DFT results

Formula & Space group & Method & Result \\
\hline
Zr2Co3Pt & R-3m & r²SCAN & plasma frequency ω$_{p}$ 2.99 eV; Fermi-surface rms average of v$_{F}$ 2.51 ×10⁵ m/s; λ × ρ$_{0}$ 15.6 ×10⁻¹⁶ Ω m²; ω$_{p}$,min 2.97 eV; highest plasma frequency ω$_{p}$ in any direction 3.01 eV; product of resistivity and electron mean free path along the most favourable axis 14.4 ×10⁻¹⁶ Ω m² \\
Al$_{4}$PtLa & Cmcm & r²SCAN & plasma frequency ω$_{p}$ 4.26 eV; Fermi-surface rms average of v$_{F}$ 6.37 ×10⁵ m/s; λ × ρ$_{0}$ 18.7 ×10⁻¹⁶ Ω m²; ω$_{p}$,min 2.99 eV; highest plasma frequency ω$_{p}$ in any direction 4.77 eV; product of resistivity and electron mean free path along the most favourable axis 14.2 ×10⁻¹⁶ Ω m² \\
GaRhLa$_{4}$ & C2/c & r²SCAN & plasma frequency ω$_{p}$ 2.07 eV; Fermi-surface rms average of v$_{F}$ 2.49 ×10⁵ m/s; λ × ρ$_{0}$ 30.7 ×10⁻¹⁶ Ω m²; ω$_{p}$,min 1.76 eV; highest plasma frequency ω$_{p}$ in any direction 2.42 eV; product of resistivity and electron mean free path along the most favourable axis 23.4 ×10⁻¹⁶ Ω m² \\
Ir$_{3}$Rh$_{2}$Co$_{2}$ & C2/m & r²SCAN & plasma frequency ω$_{p}$ 4.43 eV; Fermi-surface rms average of v$_{F}$ 3.17 ×10⁵ m/s; λ × ρ$_{0}$ 8.69 ×10⁻¹⁶ Ω m²; ω$_{p}$,min 3.10 eV; highest plasma frequency ω$_{p}$ in any direction 6.02 eV; product of resistivity and electron mean free path along the most favourable axis 5.09 ×10⁻¹⁶ Ω m² \\
HgIrTi$_{6}$ & Pm$\bar{3}$ & r²SCAN & plasma frequency ω$_{p}$ 2.15 eV; Fermi-surface rms average of v$_{F}$ 2.00 ×10⁵ m/s; λ × ρ$_{0}$ 22.9 ×10⁻¹⁶ Ω m² \\
In$_{3}$NiCa$_{2}$ & Pmm2 & r²SCAN & plasma frequency ω$_{p}$ 4.73 eV; Fermi-surface rms average of v$_{F}$ 6.44 ×10⁵ m/s; λ × ρ$_{0}$ 15.3 ×10⁻¹⁶ Ω m²; ω$_{p}$,min 3.86 eV; highest plasma frequency ω$_{p}$ in any direction 5.94 eV; product of resistivity and electron mean free path along the most favourable axis 10.7 ×10⁻¹⁶ Ω m² \\
MgPt4CuGa2 & R-3m & r²SCAN & plasma frequency ω$_{p}$ 6.42 eV; Fermi-surface rms average of v$_{F}$ 7.23 ×10⁵ m/s; λ × ρ$_{0}$ 8.98 ×10⁻¹⁶ Ω m²; ω$_{p}$,min 5.90 eV; highest plasma frequency ω$_{p}$ in any direction 6.66 eV; product of resistivity and electron mean free path along the most favourable axis 8.44 ×10⁻¹⁶ Ω m² \\
CuTiSi$_{2}$ & I4/mmm & r²SCAN & plasma frequency ω$_{p}$ 4.01 eV; Fermi-surface rms average of v$_{F}$ 4.95 ×10⁵ m/s; λ × ρ$_{0}$ 16.0 ×10⁻¹⁶ Ω m²; ω$_{p}$,min 3.01 eV; highest plasma frequency ω$_{p}$ in any direction 4.42 eV; product of resistivity and electron mean free path along the most favourable axis 13.8 ×10⁻¹⁶ Ω m² \\